Simulation summary

PET-MAD-S 1.6+D3(BJ) (machine-learned potential) run on InGaPAs [Pmc21] finished: cell volume = 190.5 Å³, number of formula units Z = 2, volume per atom = 23.81 Å³
DFT (PBEsol) run on La5YO9 [P3m1] finished: unit cell volume (Z = 1) = 232.5 Å³, volume per atom = 15.50 Å³
PET-OMAD-S (machine-learned potential) run on Ba6Se5 [C2/m] finished: volume of the conventional unit cell (22 atoms) = 833.9 Å³
PBE+U run on ErGd2Ni [Pnma] finished: cell volume V = 424.6 Å³, number of formula units Z = 4
DFT (PBE) run on RuGa2 [Fddd] finished: unit cell volume (24 atoms) = 347.0 Å³, volume per atom = 14.46 Å³
PET-OMAD-S (machine-learned potential) run on AlInSe2 [R3m] finished: conventional cell volume (hexagonal axes, 12 atoms) = 270.3 Å³
PW91 run on simple cubic germanium finished: conventional cell volume = 20.58 Å³, number of atoms in the cell = 1
DFT (r2SCAN) run on VCr2H5 [P6_3/mmc] finished: cell volume V (16 atoms) = 105.1 Å³
DFT (PBEsol) run on Ga3AlP4 [P3m1] finished: unit cell volume = 322.9 Å³, number of atoms in the cell = 16, volume per atom = 20.18 Å³
r²SCAN+rVV10 run on HgAu2SeS [P31] finished: volume of the conventional unit cell (15 atoms) = 378.8 Å³
PBEsol+SOC run on Au6In [R-3] finished: conventional cell volume (hexagonal axes, Z = 3) = 368.3 Å³
PET-OMat-S (machine-learned potential) run on TaMnFeSn [F-43m] finished: unit cell volume (Z = 4) = 231.0 Å³
DFT (PBEsol) run on PbGe3Te4 [Pm] finished: cell volume V = 228.1 Å³, number of atoms in the cell = 8
MACE-MPA-0 (machine-learned potential) run on HfNiGeSi [Pmn21] finished: unit cell volume = 123.2 Å³, number of formula units Z = 2
rVV10 run on AgCu2BiSe4 [Fmm2] finished: unit cell volume = 833.6 Å³, number of formula units Z = 4
r²SCAN+D3(BJ)-ATM run on H8NC3Cl [P2_1/c] finished: cell volume (52 atoms) = 480.1 Å³
DFT (PBEsol) run on TaRu5 [P-62m] finished: conventional cell volume (6 atoms) = 84.03 Å³
r²SCAN+rVV10 run on NaInS2 [P2] finished: volume of the conventional unit cell (Z = 5) = 409.6 Å³, volume per atom = 20.48 Å³
PBE+D3(BJ) run on InGa3Te2Se2 [P3m1] finished: unit-cell volume = 227.7 Å³, number of formula units Z = 1, volume per atom = 28.46 Å³
PET-OMat-S (machine-learned potential) run on EuLaPd2As2 [P-3m1] finished: unit cell volume (Z = 1) = 135.6 Å³
PET-OMAD-S (machine-learned potential) run on Hg3ZnS2Te2 [Cm] finished: cell volume = 446.9 Å³, number of formula units Z = 2
DFT (LDA) run on GaAl3N4 [P-43m] finished: unit cell volume = 83.38 Å³, number of atoms in the cell = 8
DFT (PBEsol) run on Cd6S2Te3Se [Cm] finished: unit cell volume = 715.6 Å³, number of atoms in the cell = 24
PW91 run on V2WTiO8 [Pm] finished: unit-cell volume = 127.9 Å³, number of atoms in the cell = 12